{"compound": "Co8Ir", "space_group": "I4/mmm, #139", "system": "Cu at infinite dilution", "method": "DFT-r2SCAN", "enthalpy of solution of Cu [eV]": 0.26, "solution energy of Cu at the solubility limit [eV]": 0.26, "Cu solute misfit volume ΔV [Å³]": -4.1, "enthalpy of solution at saturation relative to that from the pure element [eV]": 0.00}
{"compound": "Os4Ir5", "space_group": "I4/mmm", "system": "dilute Cu solute", "method": "DFT-r2SCAN", "enthalpy of solution of Cu [eV]": 0.63, "solution energy of Cu at the solubility limit [eV]": 0.63, "Cu solute misfit volume ΔV [Å³]": -1.7, "enthalpy of solution at saturation relative to that from the pure element [eV]": 0.00}